Simulation summary

Cmcm ScSi (010) on P21/m PbTi3O7 (100) by r2SCAN+rVV10 (remark: this method failed a lab check: work of separation) => work of separation 2.00 J/m²
P-4m2 AlInP2 (100) [zincblende (110)] on Pm-3m SrTiO3 (110) by r2SCAN+rVV10 => work of separation 1.70 J/m², shortest distance across 1.82 Å, interface dipole 1.83 eV
I-42m Cu2WS4(001) on P-3m1 Er2O2Se(01-11) by r2SCAN+rVV10 => work of separation 0.40 J/m², shortest distance across 3.16 Å, interface dipole -0.26 eV
Fm-3m NaCl(110) on R-3m Ba3V2O8(01-12), fit 2 by r2SCAN+rVV10 => work of separation 0.901 J/m², shortest distance across 2.27 Å, interface dipole 0.944 eV
Fddd Sc2Se3 (001) on F-43m GaSb (110) by r2SCAN+rVV10 => work of separation 0.35 J/m², shortest distance across 2.58 Å, interface dipole -0.31 eV
Al-terminated 211 MAX-structured Ti2AlN (0001)/In (101) interface by r2SCAN+rVV10 => work of separation 1.45 J/m², work of adhesion (at most twice the metal's surface energy) 1.03 J/m², contact angle 0 degrees, spacing 2.50 Å
P-4m2 InGaP2 (100) [zincblende (110)] on Fd-3m Si (110), lattice match 3 by r2SCAN+rVV10 => work of separation 2.75 J/m², shortest distance across 2.26 Å, interface dipole -0.01 eV
Al(001) on B-ended AlB2(0001) (aluminium diboride structure) by r2SCAN+rVV10 => work of separation 2.86 J/m², work of adhesion (at most twice the metal's surface energy) 2.39 J/m², contact angle 0 degrees, spacing 1.85 Å
F-43m InSb (110) on P63mc CdSe (10-10) by r2SCAN+rVV10 => work of separation 0.34 J/m², shortest distance across 2.67 Å, interface dipole -0.36 eV
Ia-3 Gd2O3 (110) on R3m Sb2TeSe2 (0001) by r2SCAN+rVV10 => work of separation 0.44 J/m², shortest distance across 2.60 Å
P63/mmc TaS2 (0001) on Im-3m Ta (110) by r2SCAN+rVV10 => work of separation 2.93 J/m², shortest distance across 2.44 Å, contact potential 1.12 eV
Cmc21 K2S3 (110) on R3m Sb2TeSe2 (0001) by r2SCAN+rVV10 => work of separation 0.220 J/m², shortest distance across 3.45 Å
Pnma K2SO4 (100) on C2/m NiPS3 (001) by r2SCAN+rVV10 => work of separation 0.222 J/m², shortest distance across 3.15 Å, interface dipole -0.399 eV
Fm-3m NdSb (100) on Pnma PtSi (011) by r2SCAN+rVV10 => work of separation 1.43 J/m², shortest distance across 2.55 Å, contact potential -1.02 eV
P6/mmm ScB2(10-11) on Pm-3m LaSn3(100) by r2SCAN+rVV10 => work of separation 1.96 J/m², shortest distance across 2.37 Å, contact potential -0.744 eV
R-3m NaScO2 (10-14) on F-43m CdTe (110) by r2SCAN+rVV10 => work of separation 0.37 J/m², shortest distance across 2.25 Å, interface dipole -1.06 eV